Simulation summary

Crystal	Space group	Method	Remark	Total magnetic moment [μB per formula unit]
FeCu$_7$	Fm-3m	LDA	not the ground state	2.52
PtNi7	P-6m2	MS-B86bl	another spin order may be lower	5.19
Ag$_2$IrWO$_6$	P-1	r2SCAN	the magnetic order is undecided	0.24
AgCo$_4$MnTe$_7$Se	R3m	PBEsol	another spin order may be lower	3.87
CsNa$_3$Ga$_4$Sb$_{16}$	Pm	r2SCAN+rVV10	-	0.00
CeNi2GeP	I4mm	r2SCAN	-	0.00
Ni2Cu2H3	Cmmm	r2SCAN	-	0.00
CrMnPt$_6$	P4/mmm	LAK	other calculations of this phase find no net moment	8.39
Ba2RhAu	P63/mmc	r2SCAN+rVV10	-	0.00
TaTiVSnS8	P2/m	r2SCAN+D3(BJ)	another spin order may be lower	1.91
Li$_2$TiO$_3$	Immm	r2SCAN	-	0.00
YNi4Pd8	I4/mmm	r2SCAN	-	4.87
CsC8P	P-1	r2SCAN+rVV10	-	0.00
hexagonal Laves phase ScOs$_2$	-	r2SCAN	-	0.00
Zr2MoIn	P4/mmm	r2SCAN	-	0.00
Fe$_3$Mo$_3$Co	I4mm	PBEsol	another spin order may be lower	6.91
K$_2$Se$_3$	Cmc2$_1$	PBE	-	0.00
Pb$_3$HfZrRuO$_9$	P3m1	PBEsol	another spin order may be lower	2.00
MnAl$_2$O$_4$ spinel	-	optB86b-vdW	in its own antiferromagnetic order	0.00
Ba$_3$PdV$_4$(PO$_4$)$_8$	C2/m	r2SCAN+U	-	0.00
Ti6Sn2O	P-3m1	r2SCAN	-	0.00
Y3PtAg2	P4/mmm	r2SCAN	-	0.00
FrK$_2$As	Fm-3m	r2SCAN	-	0.00
Cu2FeSnSe4	I-42m	r2SCAN	-	0.00
V$_2$TeSe$_3$	Pm	r2SCAN+rVV10	the magnetic order is undecided	2.5
LuGdO$_4$	Cm	PBEsol	other calculations of this phase find no net moment	7.00
La3SmN4	Pm-3m	HSE06	another spin order may be lower	5.00
Fe2Mn3Pt	P-3m1	PBEsol	another spin order may be lower	10.92
YSi$_5$	P2/m	r2SCAN	-	0.00
chalcopyrite MgSiP$_2$	I-42d	HSEsol	-	0.00
HfFe$_6$Al$_6$	Immm	r2SCAN	-	11.84
SrBeF$_4$	I4$_1$/amd	r2SCAN	-	0.00